r2SCAN predicts that a dilute Ag solute in Hf2Si (I4/mcm) (remark: it replaces Si) has an enthalpy of solution at saturation of 1.16 eV and a solute misfit volume of 6.9 Å³ per solute atom.
r2SCAN predicts that a dilute Cu solute in Mo2C (P-31m) (remark: it replaces Mo) has an enthalpy of solution at saturation of 1.35 eV and a solute misfit volume of -1.9 Å³ per solute atom.
r2SCAN predicts that dilute C on the N site in La3V2N6 (I4/mmm) has an enthalpy of solution at saturation of 0.62 eV and a solute misfit volume of 3.0 Å³ per solute atom.
r2SCAN gives a dilute Mn solute in Ce3In (Pm-3m) (remark: it replaces In) an enthalpy of solution at saturation of 0.45 eV, a solute misfit volume of -6.4 Å³ per solute atom and a magnetic moment of the solute atom of -4.5 μB.
r2SCAN gives a dilute Si solute in MgNi3B2 (P6_422) (remark: it replaces B) an enthalpy of solution at saturation of 1.01 eV and a solute misfit volume of 10.4 Å³ per solute atom.